Within PET-OMat-S (machine-learned potential), HfV<sub>3</sub>Mo<sub>2</sub>Ge<sub>4</sub> (Amm2, #38) is found to have a cell volume (Z = 2) of 309.0 Å³.

VPt<sub>2</sub>Si<sub>3</sub> (Pmc2<sub>1</sub>, #26) was studied in PBEsol, where its unit cell volume equals 169.2 Å³ and its number of atoms in the cell equals 12.

Pd<sub>2</sub>In (Pnma, #62) was studied in PET-MAD-S 1.6 (machine-learned potential), where its unit cell volume (12 atoms) equals 198.9 Å³.

Within PBEsol, YScO<sub>3</sub> (R32, #155) is found to have a unit-cell volume (hexagonal axes) of 385.6 Å³ and a number of formula units Z of 6.

Cu<sub>2</sub>Hg<sub>2</sub>Ga<sub>2</sub>TeS<sub>5</sub> (P1, #1) was studied in HISS+SOC, where its cell volume V equals 263.4 Å³ and its number of atoms in the cell equals 12.

Within r²SCAN, TiNiIn<sub>5</sub> (P4/mmm, #123) is found to have a unit-cell volume (Z = 1) of 142.3 Å³.

Within r²SCAN, Mg<sub>15</sub>SnB<sub>144</sub>N<sub>16</sub> (R3m, #160) is found to have a unit-cell volume (hexagonal axes, 528 atoms) of 4176 Å³ and a volume per atom of 7.910 Å³.

TiCl<sub>2</sub> (P-3m1, #164) was studied in LDA+U, where its unit cell volume (3 atoms) equals 54.17 Å³ and its volume per atom equals 18.06 Å³.

Tl<sub>2</sub>Ba<sub>3</sub>I<sub>8</sub> (C2/m, #12) was studied in r2SCAN+rVV10, where its volume of the unit cell equals 1319 Å³, its number of formula units Z equals 2 and its volume per atom equals 50.74 Å³.

Within r²SCAN, Ba<sub>5</sub>V<sub>3</sub>O<sub>12</sub>Cl apatite is found to have a cell volume V of 751.8 Å³, a number of formula units Z of 2 and a volume per atom of 17.90 Å³.

Within MS-PBEl, Ti3Te (Pm-3n) is found to have a unit-cell volume of 139.4 Å³, a number of atoms in the cell of 8 and a volume per atom of 17.42 Å³.

Sc2Zr3NbN6 (C2/m) was studied in r²SCAN, where its unit-cell volume equals 277.2 Å³, its number of atoms in the cell equals 24 and its volume per atom equals 11.55 Å³.

Within PET-MAD-S 1.6 (machine-learned potential), Ag<sub>2</sub>SbAsSe<sub>4</sub> (Imma, #74) is found to have a volume of the unit cell of 727.4 Å³ and a number of atoms in the cell of 32.

C7H5N3S6 (P-1) was studied in r2SCAN+D3(BJ), where its cell volume equals 571.2 Å³ and its number of formula units Z equals 2.

HfZr5GaSb2 (Amm2) was studied in PBEsol, where its conventional cell volume (Z = 2) equals 381.6 Å³ and its volume per atom equals 21.20 Å³.

TiVAl6 (P4/mmm) was studied in LDA, where its volume of the conventional unit cell equals 116.9 Å³ and its number of atoms in the cell equals 8.

Within PBEsol, Ba<sub>3</sub>Mg<sub>2</sub>Cu<sub>2</sub>As<sub>4</sub> (P-3m1, #164) is found to have a cell volume V (Z = 1) of 276.5 Å³ and a volume per atom of 25.14 Å³.

Within rev-vdW-DF2, AlGa<sub>3</sub>Te<sub>3</sub>S (Cm, #8) is found to have a conventional cell volume of 453.2 Å³, a number of formula units Z of 2 and a volume per atom of 28.32 Å³.

Ti4VSiB2 (I4/mcm) was studied in r²SCAN, where its unit cell volume (Z = 4) equals 416.0 Å³.

Within PBEsol, MgPt (P-6m2, #187) is found to have a unit cell volume (2 atoms) of 31.62 Å³.

Within r²SCAN, Ti<sub>2</sub>HgO (R-3m, #166) is found to have a unit cell volume (hexagonal axes) of 340.1 Å³, a number of formula units Z of 6 and a volume per atom of 14.17 Å³.

bronze-phase TiO<sub>2</sub> was studied in HSE06, where its volume of the conventional unit cell (Z = 8) equals 283.2 Å³.

LiSn<sub>2</sub>Cl<sub>5</sub> (P1, #1) was studied in HSEsol, where its volume of the conventional unit cell equals 208.8 Å³ and its number of atoms in the cell equals 8.

Within MACE-MPA-0 (machine-learned potential), Y<sub>3</sub>ScAl<sub>2</sub>N<sub>6</sub> (C2/m, #12) is found to have a volume of the unit cell (24 atoms) of 304.0 Å³ and a volume per atom of 12.66 Å³.